compound	space group	method	result
Lu3RuGa2Zn3	P-62m	PBEsol+DMFT	electronic heat capacity coefficient γ 19.431 mJ/(mol K²)
Ca2Pd3AuAs4	P-4m2	r2SCAN	energy above hull 77 meV/atom; cohesive energy 3.85 eV/atom; states at Fermi level 0.27 per eV per atom; unenhanced Sommerfeld coefficient 6.5 mJ/(mol K²); density 7.60 g/cm³; formation energy with spin-orbit coupling -0.709 eV/atom
In<sub>6</sub>Ag<sub>4</sub>Ca	I-42m	r2SCAN	energy above hull 98 meV/atom; cohesive energy 2.66 eV/atom; states at Fermi level 0.35 per eV per atom; unenhanced Sommerfeld coefficient 9.0 mJ/(mol K²); density 7.26 g/cm³
Y4ScAl5	P4/mmm	r2SCAN	energy above hull 43 meV/atom; cohesive energy 4.29 eV/atom; states at Fermi level 0.34 per eV per atom; unenhanced Sommerfeld coefficient 8.0 mJ/(mol K²); density 3.95 g/cm³